Simulation summary

When NiS$_5$Zn$_3$ in Pmn2$_1$ is calculated with r2SCAN+rVV10, the largest atomic moment is 1.35 μB, the magnetisation is 0.00 T and the lead of parallel spins over the best other order is -151 meV per magnetic atom.

When YFe2B2 in I4/mmm is calculated with DFT (r2SCAN) (remark: the magnetic order is undecided), the largest atomic moment is 1.70 μB, the magnetisation is 0.58 T, the size of the spin polarisation at Fermi level is 7 % and the lead of parallel spins over the best other order is 1 meV per magnetic atom.

We ran DFT (r2SCAN) on Mn13Pd7Zn in Imm2 and found that its largest atomic moment is 3.97 μB, its magnetisation is 0.15 T, its size of the spin polarisation at Fermi level is 3 % and its lead of parallel spins over the best other order is -242 meV per magnetic atom.

We ran DFT (r2SCAN) on Br$_3$Cl$_6$Cu$_2$Rb$_3$ in R$\bar{3}$c and found that its largest atomic moment is 0.75 μB, its magnetisation is 0.00 T and its lead of parallel spins over the best other order is -34 meV per magnetic atom.

When Fe$_2$PdSn in Cmcm is calculated with DFT (r2SCAN), the largest atomic moment is 2.95 μB, the magnetisation is 1.11 T, the size of the spin polarisation at Fermi level is 36 % and the lead of parallel spins over the best other order is 14 meV per magnetic atom.

We ran r2SCAN+rVV10 on GdNb$_2$O$_6$ in P$\bar{1}$ and found that its largest atomic moment is 6.86 μB and its magnetisation is 0.00 T.

We ran DFT (r2SCAN) on BaGe$_2$La in Pmmn and found that its largest atomic moment is 0.14 μB, its magnetisation is 0.04 T, its size of the spin polarisation at Fermi level is 24 % and its lead of parallel spins over the best other order is 10.4 meV per magnetic atom.

We ran DFT (r2SCAN) on ordered HfNbMn$_3$Ga$_{0.5}$Al$_{0.5}$ in P3m1 and found that its largest atomic moment is 3.05 μB, its magnetisation is 0.01 T, its size of the spin polarisation at Fermi level is 1 % and its lead of parallel spins over the best other order is -136 meV per magnetic atom.

We ran DFT (r2SCAN) on CoGe$_3$MnTe$_9$Zn$_4$ in Cm and found that its largest atomic moment is 4.29 μB, its magnetisation is 0.00 T and its lead of parallel spins over the best other order is -84.7 meV per magnetic atom.

When BeAlCrO4 in Pnma is calculated with r2SCAN+U, the largest atomic moment is 2.47 μB, the magnetisation is 0.00 T and the lead of parallel spins over the best other order is -2 meV per magnetic atom.

We ran DFT (r2SCAN) on BiFe$_2$GdO$_6$ in Pmn2$_1$ (remark: the magnetic order is undecided) and found that its largest atomic moment is 6.86 μB, its magnetisation is 0.00 T and its lead of parallel spins over the best other order is -186 meV per magnetic atom.

When CuO$_2$Pd in Pmmm is calculated with DFT (r2SCAN), the largest atomic moment is 0.51 μB, the magnetisation is 0.00 T, the size of the spin polarisation at Fermi level is 0.00 % and the lead of parallel spins over the best other order is -31.6 meV per magnetic atom.

When NiPt$_2$ in R$\bar{3}$m is calculated with DFT (r2SCAN), the largest atomic moment is 1.19 μB, the magnetisation is 0.00 T, the size of the spin polarisation at Fermi level is 0.00 % and the lead of parallel spins over the best other order is -41 meV per magnetic atom.

When Ba2IrSiO6 in Fm-3m is calculated with DFT (r2SCAN) (remark: the magnetic order is undecided), the largest atomic moment is 0.38 μB, the magnetisation is 0.10 T, the size of the spin polarisation at Fermi level is 54 % and the lead of parallel spins over the best other order is 3 meV per magnetic atom.

We ran DFT (r2SCAN) on Mn2NiPtSb2 in R3m and found that its largest atomic moment is 3.99 μB, its magnetisation is 0.86 T, its size of the spin polarisation at Fermi level is 44 % and its lead of parallel spins over the best other order is 131 meV per magnetic atom.

When Ba2NiH5 in I4mm is calculated with DFT (r2SCAN), the largest atomic moment is 0.73 μB, the magnetisation is 0.00 T and the lead of parallel spins over the best other order is -43 meV per magnetic atom.

We ran r2SCAN+U on α-Cu$_3$O$_8$V$_2$ and found that its largest atomic moment is 0.72 μB, its magnetisation is 0.00 T and its lead of parallel spins over the best other order is -5.1 meV per magnetic atom.

When FeHfNiO$_5$ in P$\bar{1}$ is calculated with r2SCAN+U, the largest atomic moment is 3.83 μB, the magnetisation is 0.00 T and the lead of parallel spins over the best other order is -72.1 meV per magnetic atom.

When B2 FeCo in Pm-3m is calculated with r2SCAN+rVV10, the largest atomic moment is 3.08 μB, the magnetisation is 2.48 T, the size of the spin polarisation at Fermi level is 19 % and the lead of parallel spins over the best other order is 340 meV per magnetic atom. Experimentally, it has an ordered moment of 3 μB (B2, for Fe, ordered alloy, approximate value, polarised neutron diffraction) and a saturation magnetisation of 2.433 T (wairauite).

When Al$_{12}$Be$_2$NaNi$_7$O$_{36}$Sc in P$\bar{6}$ is calculated with DFT (r2SCAN) (remark: the magnetic order is undecided), the largest atomic moment is 1.99 μB, the magnetisation is 0.09 T and the lead of parallel spins over the best other order is 0.0 meV per magnetic atom.

We ran DFT (r2SCAN) on MoMnAl2Ge2 in C2 and found that its largest atomic moment is 2.81 μB, its magnetisation is 0.00 T, its size of the spin polarisation at Fermi level is 0.00 % and its lead of parallel spins over the best other order is -55 meV per magnetic atom.

We ran r2SCAN+rVV10 on Al$_2$S$_4$Ti in C2 and found that its largest atomic moment is 0.89 μB, its magnetisation is 0.00 T and its size of the spin polarisation at Fermi level is 0.00 %.

We ran DFT (r2SCAN) on CrPt$_2$ in Cmmm and found that its largest atomic moment is 3.12 μB, its magnetisation is 0.00 T, its size of the spin polarisation at Fermi level is 0.00 % and its lead of parallel spins over the best other order is -207 meV per magnetic atom.

We ran DFT (r2SCAN) on NSc$_7$ in R$\bar{3}$m and found that its largest atomic moment is 0.63 μB, its magnetisation is 0.03 T, its size of the spin polarisation at Fermi level is 20 % and its lead of parallel spins over the best other order is -6 meV per magnetic atom.